AsLiO4Sr (space group P63, no. 173); a learned potential, harmonic, on a structure that the potential relaxed and DFT didn't; ratio of the lowest phonon gap's upper edge to its lower (1 if there is no gap) by a learned potential: 1.13; zero-point energy by a learned potential: 71.5 meV per atom; vibrational entropy at 298 K by a learned potential: 139.3 J/(mol K)